DFT results

With AMSET without the carriers' screening of phonons (r²SCAN's bands fitted to HSE06's, with spin-orbit coupling), we obtain for Mg3Te2Se (space group Cmc21) (temperature: 600, bands: hse06, carriers: holes, doping: 19) an AMSET hole drift mobility at T = 600 K of 4 cm2/V·s, an AMSET hole mobility along the second-best axis at 600 K of 4 cm2/V·s, a Fröhlich scattering fraction for holes in the impurity-free crystal at 600 K of 90 %, a polar optical phonon scattering rate of holes in the pure crystal at 600 K of 230.6 per ps, an AMSET carrier mobility at a p-type doping level of 10¹⁹ cm⁻³ and T = 600 K of 3 cm2/V·s and an AMSET-predicted p-type electrical conductivity at a carrier density of 10¹⁹ cm⁻³ and T = 600 K of 5 S/cm.
Calculations on tetragonal Au4 O5 W1 (space group I4) (temperature: 600, bands: hse06, carriers: holes, doping: 19) with AMSET without the carriers' screening of phonons (r²SCAN's bands fitted to HSE06's, with spin-orbit coupling) yield an AMSET hole drift mobility at T = 600 K of 8 cm2/V·s, an AMSET hole mobility along the second-best axis at 600 K of 7 cm2/V·s, a Fröhlich scattering fraction for holes in the impurity-free crystal at 600 K of 74 %, a polar optical phonon scattering rate of holes in the pure crystal at 600 K of 123.0 per ps, an AMSET carrier mobility at a p-type doping level of 10¹⁹ cm⁻³ and T = 600 K of 7 cm2/V·s and an AMSET-predicted p-type electrical conductivity at a carrier density of 10¹⁹ cm⁻³ and T = 600 K of 11 S/cm.
With AMSET without the carriers' screening of phonons (r²SCAN's bands fitted to HSE06's, with spin-orbit coupling), we obtain for rhombohedral Mg1 Sb2 Te4 (space group R-3m) (temperature: 600, bands: hse06, carriers: holes, doping: 19) an AMSET hole drift mobility at T = 600 K of 30 cm2/V·s, an AMSET hole mobility along the second-best axis at 600 K of 34 cm2/V·s, a Fröhlich scattering fraction for holes in the impurity-free crystal at 600 K of 95 %, a polar optical phonon scattering rate of holes in the pure crystal at 600 K of 110.9 per ps, an AMSET carrier mobility at a p-type doping level of 10¹⁹ cm⁻³ and T = 600 K of 27 cm2/V·s and an AMSET-predicted p-type electrical conductivity at a carrier density of 10¹⁹ cm⁻³ and T = 600 K of 44 S/cm.
Calculations on orthorhombic Nb1 Ra1 Se4 Ta1 (space group Pbcm) with AMSET without the carriers' screening of phonons (r²SCAN's bands fitted to HSE06's, with spin-orbit coupling) yield an AMSET hole drift mobility at T = 600 K of 34 cm2/V·s, a maximum p-type power factor at 600 K from AMSET of 13.6 μW/(cm K²), a S (AMSET, p = 10¹⁹ cm⁻³, T = 600 K) of 377 μV/K, a maximum p-type thermoelectric figure of merit at 600 K (assumed κL) of 0.63, an AMSET hole mobility along the second-best axis at 600 K of 46 cm2/V·s and a polar optical phonon scattering rate of holes in the pure crystal at 600 K of 96.3 per ps.